With r2SCAN meta-GGA, we obtain for monoclinic AgScP2O7 (space group No. 14) an occupation n_4d per Ag atom of 9.9, a centroid of the occupied Ag 4d PDOS (E_VBM = 0) of -0.79 eV, an occupation n_3d per Sc atom of 1.1, a centroid of the occupied Sc 3d PDOS (E_VBM = 0) of -4.09 eV, an occupation n_3p per P atom of 1.1 and a centroid of the occupied P 3p PDOS (E_VBM = 0) of -5.82 eV.